GaRh$_{2}$YGe in No. 107 by r2SCAN meta-GGA → distance to the convex hull 0.0 meV/atom, cohesive energy per atom 5.29 eV/atom, D(E$_{F}$) 0.36 per eV per atom, Sommerfeld constant without mass enhancement 4.20 mJ/(mol K²), D$_{calc}$ 8.29 g cm⁻³
GaIrZr in No. 189 by r2SCAN meta-GGA → distance to the convex hull 0.0 meV/atom, cohesive energy per atom 6.15 eV/atom, D(E$_{F}$) 0.49 per eV per atom, Sommerfeld constant without mass enhancement 3.42 mJ/(mol K²), D$_{calc}$ 11.39 g cm⁻³, ΔH$_{f}$ (incl. SOC) -0.928 eV/atom
Pt$_{8}$Fe$_{2}$Ta in No. 12 by r2SCAN meta-GGA → distance to the convex hull 47 meV/atom, cohesive energy per atom 6.14 eV/atom, D(E$_{F}$) 0.65 per eV per atom, Sommerfeld constant without mass enhancement 16.7 mJ/(mol K²), D$_{calc}$ 18.61 g cm⁻³, ΔH$_{f}$ (incl. SOC) -0.420 eV/atom
Ni by r2SCAN meta-GGA → distance to the convex hull 0.0 meV/atom, cohesive energy per atom 4.65 eV/atom, D(E$_{F}$) 1.18 per eV per atom, Sommerfeld constant without mass enhancement 2.78 mJ/(mol K²), D$_{calc}$ 9.27 g cm⁻³ [expt.: cohesive energy = 102.8 kcal/mol (fcc, heat of sublimation), Sommerfeld coefficient = 7 mJ/(mol K²) (ferromagnetic state, below Curie temperature), density = 8.9 g/cm³ (fibre)]
Al$_{8}$Cu$_{4}$Ba in No. 139 by r2SCAN meta-GGA → distance to the convex hull 61 meV/atom, cohesive energy per atom 3.77 eV/atom, D(E$_{F}$) 0.23 per eV per atom, Sommerfeld constant without mass enhancement 7.0 mJ/(mol K²), D$_{calc}$ 4.84 g cm⁻³
Sn$_{2}$Ag$_{2}$YLa in No. 156 by r2SCAN meta-GGA → distance to the convex hull 1 meV/atom, cohesive energy per atom 4.08 eV/atom, D(E$_{F}$) 0.12 per eV per atom, Sommerfeld constant without mass enhancement 1.68 mJ/(mol K²), D$_{calc}$ 7.45 g cm⁻³, ΔH$_{f}$ (incl. SOC) -0.696 eV/atom
Pd$_{8}$Sc$_{3}$Ca in No. 160 by r2SCAN meta-GGA → distance to the convex hull 192 meV/atom, cohesive energy per atom 4.59 eV/atom, D(E$_{F}$) 0.52 per eV per atom, Sommerfeld constant without mass enhancement 14.6 mJ/(mol K²), D$_{calc}$ 8.08 g cm⁻³
AgPt$_{4}$La$_{2}$Ge$_{3}$ in No. 115 by r2SCAN meta-GGA → distance to the convex hull 53 meV/atom, cohesive energy per atom 5.42 eV/atom, D(E$_{F}$) 0.44 per eV per atom, Sommerfeld constant without mass enhancement 10.3 mJ/(mol K²), D$_{calc}$ 11.57 g cm⁻³, ΔH$_{f}$ (incl. SOC) -0.887 eV/atom
Ca2CuIn8 in P4/mmm by r2SCAN meta-GGA → distance to the convex hull 30 meV/atom, cohesive energy per atom 2.79 eV/atom, D(E$_{F}$) 0.40 per eV per atom, Sommerfeld constant without mass enhancement 10.4 mJ/(mol K²), D$_{calc}$ 6.60 g cm⁻³
BaYbAsBr in R3m by r2SCAN+rVV10 → distance to the convex hull 90 meV/atom, cohesive energy per atom 4.03 eV/atom, D(E$_{F}$) 0.71 per eV per atom, Sommerfeld constant without mass enhancement 6.72 mJ/(mol K²), D$_{calc}$ 6.14 g cm⁻³, ΔH$_{f}$ (incl. SOC) -1.769 eV/atom
Sn$_{2}$RhLa in No. 63 by r2SCAN meta-GGA → distance to the convex hull 0.0 meV/atom, cohesive energy per atom 4.82 eV/atom, D(E$_{F}$) 0.45 per eV per atom, Sommerfeld constant without mass enhancement 4.20 mJ/(mol K²), D$_{calc}$ 7.98 g cm⁻³, ΔH$_{f}$ (incl. SOC) -0.841 eV/atom
Ru$_{4}$NdB$_{4}$ in No. 142 by r2SCAN meta-GGA → distance to the convex hull 36 meV/atom, D(E$_{F}$) 0.76 per eV per atom, Sommerfeld constant without mass enhancement 16.11 mJ/(mol K²), D$_{calc}$ 9.24 g cm⁻³
Cd$_{4}$HgO$_{5}$ in No. 87 by r2SCAN meta-GGA → distance to the convex hull 46 meV/atom, cohesive energy per atom 2.94 eV/atom, D(E$_{F}$) 0.07 per eV per atom, Sommerfeld constant without mass enhancement 1.6 mJ/(mol K²), D$_{calc}$ 9.12 g cm⁻³, ΔH$_{f}$ (incl. SOC) -1.044 eV/atom
IrTaB$_{3}$ in No. 63 by r2SCAN meta-GGA → distance to the convex hull 91 meV/atom, cohesive energy per atom 7.21 eV/atom, D(E$_{F}$) 0.24 per eV per atom, Sommerfeld constant without mass enhancement 2.75 mJ/(mol K²), D$_{calc}$ 14.13 g cm⁻³, ΔH$_{f}$ (incl. SOC) -0.465 eV/atom
GaGdI in No. 164 by r2SCAN+rVV10 → distance to the convex hull 0.0 meV/atom, cohesive energy per atom 4.13 eV/atom, D(E$_{F}$) 0.11 per eV per atom, Sommerfeld constant without mass enhancement 0.78 mJ/(mol K²), D$_{calc}$ 6.72 g cm⁻³, ΔH$_{f}$ (incl. SOC) -1.197 eV/atom
InZnBa in No. 12 by r2SCAN meta-GGA → distance to the convex hull 54 meV/atom, cohesive energy per atom 2.38 eV/atom, D(E$_{F}$) 0.79 per eV per atom, Sommerfeld constant without mass enhancement 5.58 mJ/(mol K²), D$_{calc}$ 5.95 g cm⁻³
Al$_{3}$RhCa$_{2}$ in No. 194 by r2SCAN meta-GGA → distance to the convex hull 1 meV/atom, cohesive energy per atom 4.01 eV/atom, D(E$_{F}$) 0.49 per eV per atom, Sommerfeld constant without mass enhancement 6.90 mJ/(mol K²), D$_{calc}$ 3.71 g cm⁻³
Al$_{7}$Rh$_{4}$La$_{3}$ in No. 12 by r2SCAN meta-GGA → distance to the convex hull 86 meV/atom, cohesive energy per atom 4.99 eV/atom, D(E$_{F}$) 0.51 per eV per atom, Sommerfeld constant without mass enhancement 16.9 mJ/(mol K²), D$_{calc}$ 6.30 g cm⁻³
Ho$_{5}$Si$_{3}$B in No. 193 by r2SCAN meta-GGA → distance to the convex hull 160 meV/atom, D(E$_{F}$) 0.73 per eV per atom, Sommerfeld constant without mass enhancement 15.48 mJ/(mol K²), D$_{calc}$ 7.78 g cm⁻³
Mg2HfFeRh4 in P4/mmm by r2SCAN meta-GGA → distance to the convex hull 12 meV/atom, cohesive energy per atom 5.18 eV/atom, D(E$_{F}$) 0.19 per eV per atom, Sommerfeld constant without mass enhancement 3.60 mJ/(mol K²), D$_{calc}$ 9.71 g cm⁻³, ΔH$_{f}$ (incl. SOC) -0.656 eV/atom
MoV$_{7}$ in No. 166 by r2SCAN meta-GGA → distance to the convex hull 16 meV/atom, cohesive energy per atom 4.83 eV/atom, D(E$_{F}$) 1.27 per eV per atom, Sommerfeld constant without mass enhancement 23.92 mJ/(mol K²), D$_{calc}$ 6.89 g cm⁻³
Zn12Sn in I4/mmm by r2SCAN meta-GGA → distance to the convex hull 79 meV/atom, cohesive energy per atom 1.53 eV/atom, D(E$_{F}$) 0.27 per eV per atom, Sommerfeld constant without mass enhancement 8.2 mJ/(mol K²), D$_{calc}$ 7.38 g cm⁻³, ΔH$_{f}$ (incl. SOC) 0.080 eV/atom
CuIn4SbS8 in R3m by r2SCAN meta-GGA → distance to the convex hull 39 meV/atom, cohesive energy per atom 3.45 eV/atom, D(E$_{F}$) 0.018 per eV per atom, Sommerfeld constant without mass enhancement 0.6 mJ/(mol K²), D$_{calc}$ 4.72 g cm⁻³, ΔH$_{f}$ (incl. SOC) -0.611 eV/atom
FeIr3 in Imm2 by r2SCAN meta-GGA → distance to the convex hull 1 meV/atom, cohesive energy per atom 6.62 eV/atom, D(E$_{F}$) 0.64 per eV per atom, Sommerfeld constant without mass enhancement 6.00 mJ/(mol K²), D$_{calc}$ 18.99 g cm⁻³, ΔH$_{f}$ (incl. SOC) -0.113 eV/atom [expt.: FeIr3 (chengdeite, Pm-3m): density = 19.3 g/cm³ (X-ray density)]